{"formula": "BaHf₅Sn₃", "sg": "Pbcm, No. 57", "xc": "DFT-r2SCAN", "volume [Å³ per atom]": 27.9}
{"formula": "HfMg₂MnO₆", "sg": "R3, No. 146", "case": "temperature: 300 K", "xc": "r2SCAN+U", "cubic forces at classical thermal displacements percent of harmonic": 14, "four phonon percent of heat carrying phonons scattering": 3, "tunnelling percent of conductivity": 3}
{"formula": "Ba₂NpCmO₆", "sg": "C2/m, No. 12", "xc": "r2SCAN+U", "other spins edge below the valence band top [eV]": 1.65, "other spins edge above the conduction band bottom [eV]": 0.68}
{"formula": "B₂S₆Sr₃", "sg": "C2/c, No. 15", "xc": "DFT-r2SCAN", "energy above hull [meV/atom]": 0.0, "cohesive energy [eV/atom]": 4.84, "density [g/cm³]": 3.07}
{"formula": "Ru₃V₂", "sg": "I4/mmm, No. 139", "xc": "DFT-PBEsol", "density of states within about 0.2 eV of the Fermi level [states/eV per atom]": 0.883}
{"formula": "AlCl₄Hg₂Tl", "sg": "P1, No. 1", "xc": "r2SCAN+rVV10", "mean Bader basin volume (Tl) [Å³]": 30.7, "mean Bader basin volume (Hg) [Å³]": 34.2, "mean Bader basin volume (Al) [Å³]": 4.5, "mean Bader basin volume (Cl) [Å³]": 30.9}
{"formula": "CuGeTi₂", "sg": "P4/mmm, No. 123", "case": "(001) plane strained biaxially by +1%", "xc": "DFT-r2SCAN", "density of states within about 0.2 eV of the Fermi level [states/eV per atom]": 0.926, "mean Fermi velocity [10⁵ m/s]": 2.570, "energy relative to the unstrained cell [meV/atom]": 1.213, "mean in-plane stress, positive in tension [GPa]": 1.201}
{"formula": "CsAgPu2S4", "sg": "Cmcm", "xc": "r2SCAN+rVV10 shifted to the HSE06 gap", "refractive index at long wavelengths": 2.51, "electronic permittivity": 6.31, "refractive index at 589 nm": 2.76, "birefringence at long wavelengths": 0.074, "birefringence at 589 nm": 0.731, "onset of direct absorption at 1 per μm [eV]": 1.57}